DFT results

IrAl3 (space group P6_3/mmc) was studied in r²SCAN, where its SC gap equals 0.31 meV, its relative width of the superconducting gap distribution equals 120 %, its superconducting London penetration depth equals 73 nm, its SC coherence length (ξ) equals 230 nm, its phonon-enhanced Sommerfeld coefficient equals 3.5 mJ/(K² mol of formula units) and its electronic density of states N(E_F) for both spin directions equals 0.23 per eV per atom.